Calculated properties

* rhombohedral SrZnO₂ (R3̄m): rigid-ion Morse (force field) (remark: doubtful: it relaxed to a cell whose proportions differ from the given one's by over 8%) conventional cell volume (hexagonal axes) 235.9 Å³, number of atoms in the cell 12
* trigonal Ba₈Bi₁₅NbO₄₈ (P312): r2SCAN conventional cell volume 1252 Å³, number of atoms in the cell 72
* cubic Fe₃AlB (Pm3̄m): LAK (remark: doubtful) conventional cell volume (5 atoms) 60.31 Å³
* rhombohedral GeBiSbTe₄ (R3m): rev-vdW-DF2 conventional cell volume (hexagonal axes) 668.7 Å³, number of formula units Z 3
* monoclinic Rb₃PaU₂As₆ (C2/m): r2SCAN+rVV10 conventional cell volume (Z = 2) 742.1 Å³
* SrPdAs (P63/mmc): HSE03+SOC conventional cell volume 142.7 Å³, number of atoms in the cell 6, volume per atom 23.78 Å³
* BaSr3Cl4I4 (I4mm): LDA conventional cell volume 808.1 Å³, number of atoms in the cell 24
* trigonal NaFe₁₂Sb₆ (P3̄1m): r2SCAN conventional cell volume 326.2 Å³, number of formula units Z 1
* monoclinic Na₂CoGaO₄ (P2₁): HSE06 conventional cell volume 213.4 Å³, number of formula units Z 2
* monoclinic ordered Sn₃AsTe₁.₅S₀.₅ (C2/m): r2SCAN+rVV10 conventional cell volume (24 atoms) 654.5 Å³, volume per atom 27.27 Å³
* monoclinic W₇Ag (C2/m): SevenNet-0 (machine-learned potential) conventional cell volume (Z = 2) 261.0 Å³
* tetragonal K₂BaMnFe₂O₆ (I4̄2d): r2SCAN+U conventional cell volume (48 atoms) 773.3 Å³
* tetragonal Pb₂CoZnS₄ (P4/mmm): PET-OMat-S (machine-learned potential) conventional cell volume 204.7 Å³, number of atoms in the cell 8
* orthorhombic Hf₃Ti₃MoW₂Cu₃ (Imm2): HSE06 conventional cell volume (24 atoms) 391.4 Å³
* tetragonal PbSn₄Te₅ (I4/mmm): SCAN conventional cell volume (20 atoms) 648.3 Å³
* CsRbAu2O2 (Immm): HSE06 conventional cell volume 629.8 Å³, number of formula units Z 4, volume per atom 26.24 Å³
* orthorhombic Nb₂NiSi₂ (Immm): r2SCAN conventional cell volume 141.3 Å³, number of formula units Z 2, volume per atom 14.13 Å³
* trigonal Ba₄Y₃AgAl₄O₁₅ (P3m1): r2SCAN conventional cell volume (54 atoms) 751.1 Å³
* LiBaInP2 (Pmc21): HSEsol conventional cell volume (Z = 4) 462.4 Å³, volume per atom 23.12 Å³
* tetragonal CuGa₃As₂Te₂ (P4̄m2): r2SCAN conventional cell volume (8 atoms) 199.7 Å³
* tetragonal SrLa₂S₂F₄ (I4/mmm): r2SCAN conventional cell volume 325.3 Å³, number of formula units Z 2, volume per atom 18.07 Å³
* hexagonal Ag₃Al₅ (P6̄m2): EAM (force field) conventional cell volume (8 atoms) 135.1 Å³
* orthorhombic CoIn₂ (Fddd): r2SCAN conventional cell volume 865.6 Å³, number of atoms in the cell 48
* CaY2Ni2 (R-3m): r2SCAN conventional cell volume (hexagonal axes) 402.8 Å³, number of atoms in the cell 15
* trigonal TiPtSSe₃ (P3m1): rVV10 conventional cell volume 131.5 Å³, number of formula units Z 1
* cubic NaLiSe (F4̄3m): r2SCAN conventional cell volume (Z = 4) 266.1 Å³
* tetragonal TaPt₄ (I4/m): HSE06 conventional cell volume 154.7 Å³, number of atoms in the cell 10, volume per atom 15.47 Å³
* K2NaCl3 (P-3m1): PBE conventional cell volume 173.8 Å³, number of formula units Z 1
* tetragonal Pt₅Al (P4/mmm): r2SCAN conventional cell volume (6 atoms) 89.59 Å³
* YCo4Sn6 (I-42m): MACE-MPA-0 (machine-learned potential) conventional cell volume 419.1 Å³, number of atoms in the cell 22
* rhombohedral Na₃AsS₃ (R3c): PBEsol conventional cell volume (hexagonal axes) 904.7 Å³, number of atoms in the cell 42
* cubic RuSi₂ (Fm3̄m): RPBE conventional cell volume (12 atoms) 185.4 Å³